Simulation summary

r²SCAN+rVV10 predicts that Cs6TiS4 [P6_3mc, hexagonal] has a cell volume V of 833.4 Å³ and a number of atoms in the cell of 22.
PBE+D4 gives CsRbNa2H4O4 [Cm, monoclinic] a cell volume V of 424.4 Å³ and a number of formula units Z of 2.
DFT (PBEsol) predicts that CuAgSbO3 [Pc] has a cell volume V of 314.6 Å³ and a number of formula units Z of 4.
PET-MAD-S 1.6 (machine-learned potential) predicts that LiPdGaCl6 [P-31c, trigonal] has a cell volume V of 358.5 Å³, a number of formula units Z of 2 and a volume per atom of 19.92 Å³.
DFT (r2SCAN) predicts that Mg3ZrO5 [P2_1/c, monoclinic] has a cell volume V (Z = 8) of 764.6 Å³.
DFT (PBEsol) predicts that PbZnSSe [R3m, rhombohedral] has a cell volume V (hexagonal axes, 12 atoms) of 262.5 Å³.
DFT (r2SCAN) predicts that Au7Al3 [P63mc] has a cell volume V (Z = 2) of 353.2 Å³.
DFT (r2SCAN) gives BaInAlSi [Ibca, orthorhombic] a cell volume V of 1704 Å³ and a number of formula units Z of 16.
rev-vdW-DF2 predicts that Al4Se3 [R-3m, rhombohedral] has a cell volume V (hexagonal axes) of 423.4 Å³ and a number of atoms in the cell of 21.
SevenNet-l3i5 (machine-learned potential) predicts that Y2Cu8AlGa3 [P-4m2] has a cell volume V (14 atoms) of 210.8 Å³.
r²SCAN+rVV10 predicts that Ni3Ge2 [R-3m, rhombohedral] has a cell volume V (hexagonal axes) of 384.6 Å³ and a number of formula units Z of 6.
DFT (r2SCAN) predicts that Na2S2O8 (sodium persulfate) [P-1, triclinic] has a cell volume V of 153.0 Å³ and a number of formula units Z of 1.
hybrid DFT (HSE06) predicts that CaCuRuSi2 [I-4m2, tetragonal] has a cell volume V (Z = 2) of 163.7 Å³.
DFT (PBEsol) gives costibite (cobalt antimony sulfide) a cell volume V (6 atoms) of 98.71 Å³.
DFT (PBE) gives Tl2NiVF6 [I4/mmm, tetragonal] a cell volume V (Z = 2) of 303.4 Å³.
PBE0 predicts that NaGeSb [P3m1, trigonal] has a cell volume V (3 atoms) of 83.54 Å³.
DFT (PBEsol) predicts that MgZn3STe2Se [Pmm2, orthorhombic] has a cell volume V (8 atoms) of 201.9 Å³.
DFT (r2SCAN) predicts that NaCuIn4 [Cmcm, orthorhombic] has a cell volume V of 552.5 Å³ and a number of formula units Z of 4.
hybrid DFT (HSE06) predicts that ScInCrWO8 [P3m1, trigonal] has a cell volume V (12 atoms) of 215.1 Å³.
DFT (PBEsol) gives CdGaSbSe [R3m, rhombohedral] a cell volume V (hexagonal axes) of 338.9 Å³ and a number of formula units Z of 3.
hybrid DFT (HSE06) predicts that FrCdP [P4/nmm] has a cell volume V of 191.7 Å³ and a number of atoms in the cell of 6.
mBEEF predicts that WAu [Cmme, orthorhombic] has a cell volume V of 128.8 Å³, a number of formula units Z of 4 and a volume per atom of 16.10 Å³.
PET-OMat-S (machine-learned potential) predicts that TiNbVN3 [Imm2, orthorhombic] has a cell volume V (12 atoms) of 118.6 Å³.
r²SCAN+rVV10 gives Y7InSe5 [Cmcm, orthorhombic] a cell volume V of 1314 Å³ and a number of formula units Z of 4.